Calculated properties

Ag2HPO4 (space group P3112)
functional: r2SCAN
mean electronic permittivity: 3.50

cubic antiperovskite Sr3SnO, hole-type charge carriers
functional: r²SCAN+SOC
remark: The undoped crystal's own electrons and holes change the coefficient by 10 μV/K or more up to 10¹⁹ per cm³ at 300 K, up to 10¹⁹ at 600 K and up to 10²⁰ at 900 K, and the second set's often at heavier doping and lower temperature too. Those values hang on the gap, and on giving electrons and holes the same relaxation time. r2SCAN usually makes a gap too narrow. HSE06 gives these bands no gap
Seebeck coefficient at 300 K (doping 1e+18 per cm³): 24 μV/K
Seebeck coefficient at 300 K (doping 1e+19 per cm³): 103 μV/K
Seebeck coefficient at 300 K (doping 1e+20 per cm³): 43 μV/K

zinc-blende indium phosphide, (P_In + Cd_In) complex
functional: HSE06
remark: shallow levels aren't counted
highest stable charge: 1 e
lowest stable charge: -1 e

melt-quenched amorphous ZrTiTaOx (Zr:Ti:Ta = 67:25:8)
functional: r²SCAN+rVV10
remark: a learned potential made the glass; this method failed its lab check; its conductivities tend to be low
Allen-Feldman thermal conductivity (600 K): 1.23 W/(m K)

FeAuSb4 (space group P2/m), (110) surface, 9.4 Å film
functional: MS-PBEl
work function: 4.47 eV

BaSr3Sn2 (space group Pmc21)
functional: r2SCAN
vibrational free energy (50 K): 14 meV/atom
vibrational free energy (100 K): 5 meV/atom
vibrational free energy (200 K): -28 meV/atom
vibrational free energy (298 K): -73 meV/atom
vibrational free energy (600 K): -256 meV/atom
vibrational free energy (1000 K): -560 meV/atom

triclinic CaSi2O5
functional: r²SCAN+rVV10
computed band gap: 5.89 eV

In2TeCl (space group Pmmn)
functional: r²SCAN+rVV10
unscreened plasma energy of free electrons: 3.34 eV
least unscreened plasma energy over polarisations: 1.54 eV
lowest plasmon: 12.67 eV
interband onset: 0.55 eV
sunlight absorbed by an opaque piece: 61 %
daylight through a 10 nm film: 40 %